Calculated properties

r²SCAN+U+rVV10 predicts that InCrBr3 [P21/c] has an electron effective mass along b of 1.5 mₑ, a me* (19° from [101]) of 1.7 mₑ and a me* (24° from [10−1]) of 17 mₑ.
r²SCAN predicts that Sc2Co2Si2C [C2/m] has an average Sc Bader charge of 1.62 e, an average Co Bader charge of -0.45 e, an average Si Bader charge of -0.50 e and an average C Bader charge of -1.34 e.
r²SCAN gives Pb2WO5 [C2/m] a Pb 6s orbital occupancy per atom of 1.8, a centroid of the occupied Pb 6s PDOS (E_VBM = 0) of -5.34 eV, a Pb 6p orbital occupancy per atom of 0.9, a centroid of the occupied Pb 6p PDOS (E_VBM = 0) of -2.76 eV, a W 5d orbital occupancy per atom of 3.2 and a centroid of the occupied W 5d PDOS (E_VBM = 0) of -4.33 eV.
LDA predicts that CdMnOS [Pmmn] (spin spiral, turn angle 90°) (remark: doubtful) has an energy relative to the ferromagnetically initialized state of 7.526 meV per Mn atom.
r²SCAN+rVV10 predicts that RaMgBiH [P3m1] has a V/N of 28.0 Å^3/atom.
r²SCAN gives Ca3UO6 [P21/c] an electronic contribution to the dielectric constant of 3.87, an ε_ionic of 16.6, a refractive index (RI) of 1.97, a double refraction of 0.035, a below-gap reflectance of 0.106 and a clamped-ion polarisability of 16.5 Å³ per formula unit.
r²SCAN+U gives SrGeMoO5 [C2/c] a ⟨V_Bader⟩(Sr) of 16.6 Å^3, a ⟨V_Bader⟩(Ge) of 7.9 Å^3, a ⟨V_Bader⟩(Mo) of 10.7 Å^3 and a ⟨V_Bader⟩(O) of 14.5 Å^3.
r²SCAN+rVV10 predicts that CrTe2 [Cmce] has an average Cr Bader charge of 0.93 e and an average Te Bader charge of -0.47 e.
r²SCAN gives TlSrAlF6 [Imma] an energy above the convex hull of 30 meV per atom, a cohesive energy (E_coh) of 4.97 eV atom⁻¹, a crystal density of 5.07 g/cm^3 and a heat of formation with spin-orbit effects included of -3.536 eV atom⁻¹.
r²SCAN predicts that Sr2Ir4Sn3Sb [P-4m2] has a N_4d(EF) of Sr in states/(eV·Sr atom) of 0.40, a N_5d(EF) of Ir in states/(eV·Ir atom) of 0.46, a N_5s(EF) of Sn in states/(eV·Sn atom) of 0.050, a N_5p(EF) of Sn in states/(eV·Sn atom) of 0.32, a N_5s(EF) of Sb in states/(eV·Sb atom) of 0.029 and a N_5p(EF) of Sb in states/(eV·Sb atom) of 0.50.
r²SCAN gives CaCoB14 [Imma] an avg. spin mag. moment per Co (own + induced) of 2.55 Bohr magnetons.
r²SCAN predicts that a statistically disordered mixed crystal of ZrRh0.25Co0.75P [Pnma] has a ΔHf of -1.19 eV atom⁻¹.